Calculated properties

[MACE-MPA-0+D3(BJ) (machine-learned potential)] BeCd3O4 (P3m1): unit cell volume = 111.7 Å³, number of formula units Z = 1, volume per atom = 13.96 Å³
[PET-MAD-S 1.6 (machine-learned potential)] Ag4Bi (Ccce): volume of the conventional unit cell = 428.3 Å³, number of atoms in the cell = 20
[DFT-PBEsol] CoNiSi4 (P4/mmm): conventional cell volume (6 atoms) = 75.86 Å³
[PET-OMat-S (machine-learned potential)] RbCuF3 (Pm-3m): unit cell volume = 70.90 Å³, number of atoms in the cell = 5